With PET-OMAD-S+D3(BJ) (machine-learned potential), we obtain for trigonal HfSnS4 [#164] a volume of the conventional unit cell (6 atoms) of 124.2 Å³.
Calculations on triclinic Ho2CuGe4O12 [#2] with r2SCAN+U yield a cell volume of 248.5 Å³, a number of atoms in the cell of 19 and a volume per atom of 13.08 Å³.
With DFT (r2SCAN), we obtain for orthorhombic La2Rh2PtSi3 [#38] a cell volume of 305.4 Å³ and a number of atoms in the cell of 16.
With SevenNet-l3i5 (machine-learned potential), we obtain for HgGaAlS3Se [P1] a volume of the conventional unit cell of 170.8 Å³, a number of formula units Z of 1 and a volume per atom of 24.40 Å³.
Calculations on C12H18O2S [C2] with r2SCAN+rVV10 yield a unit cell volume of 1171 Å³, a number of formula units Z of 4 and a volume per atom of 8.870 Å³.
With DFT (r2SCAN), we obtain for HfNF [Fddd] a unit cell volume of 596.6 Å³ and a number of formula units Z of 16.
With hybrid DFT (HSE06), we obtain for Na4GaI5 [C2/m] a cell volume of 696.6 Å³, a number of formula units Z of 2 and a volume per atom of 34.83 Å³.
Calculations on rhombohedral gallium(II) sulfide (GaS) [#160] with r2SCAN+D4 yield a unit cell volume (hexagonal axes, 12 atoms) of 259.0 Å³.